Calculated properties

Formula & Symmetry & Functional & Remark & Result \\
\hline
Mn2Fe2Co3 & R3m & r²SCAN & doubtful & cell volume V (hexagonal axes, 21 atoms) 260.9 Å³; volume per atom 12.43 Å³ \\
TbPO4 & No. 141 & r²SCAN & - & unit cell volume 289.9 Å³; number of atoms in the cell 24 \\